orthorhombic AgTh$_{2}$Zn$_{3}$ (Pmm2) by r²SCAN+rVV10 -> density 9.88 g/cm³, energy above competing phases 19 meV/atom, cohesive energy 3.71 eV/atom, states at Fermi level 0.89 per eV per atom